Crystal, Space group, Method, Result
Ca3CoIn3Sn2, P-62m, r²SCAN+SOC, MAE per unit volume -0.31 MJ/m³; E_MAE -0.43 meV per magnetic atom
CrTiVS₄, Cm, r²SCAN+SOC, MAE per unit volume 0.033 MJ/m³; E_MAE 0.0081 meV per magnetic atom
YMnIrGe₂, I4̄m2, r²SCAN+SOC, MAE per unit volume 1.94 MJ/m³
Ag₂PdCr₂S₆, C2/m, r²SCAN+SOC, MAE per unit volume 0.055 MJ/m³; E_MAE 0.038 meV per magnetic atom
C12H24MnN10O10, P-1, r²SCAN+SOC, MAE per unit volume 0.0042 MJ/m³; E_MAE 0.013 meV per magnetic atom; spin magnetization 0.12 T
V4Cr3, R-3m, r²SCAN+SOC, MAE per unit volume 0.19 MJ/m³; E_MAE 0.026 meV per magnetic atom
Ni3Rh2, Immm, r²SCAN+SOC, MAE per unit volume 2.59 MJ/m³; E_MAE 0.20 meV per magnetic atom; μ₀H_K 7.4 T; magnetic hardness parameter 2.05; theoretical (BH)_max 154 kJ/m³; spin magnetization 0.88 T
Y3Ni7Rh2, R-3m, r²SCAN+SOC, MAE per unit volume 0.71 MJ/m³; spin magnetization 0.18 T